| crystal | symmetry | case | functional | remark | highest phonon wavenumber at q = 0 (without LO–TO splitting) [cm^-1] |
|---|---|---|---|---|---|
| BeCr2O4 | #62 | - | r2SCAN+U | without LO-TO splitting | 911 |
| FKO6Te3 | #148 | - | r²SCAN | without LO-TO splitting | 734 |
| AuBC4N4 | #215 | - | GGA-PBEsol | without LO-TO splitting | 2290 |
| Dy3CuSiSe7 | P63 | - | r²SCAN | without LO-TO splitting | 447 |
| Al3GaInP5 | #160 | - | PET-MAD-S 1.6 (machine-learned potential) | without LO-TO splitting | 470 |
| Mg2N3Ta | #36 | - | r²SCAN | without LO-TO splitting | 858 |
| SSeSn4Te2 | #160 | under 3 GPa pressure | r²SCAN | without LO-TO splitting | 201 |
| Tl5Cl3Br2 | C2/m | - | GGA-PBEsol | without LO-TO splitting | 147 |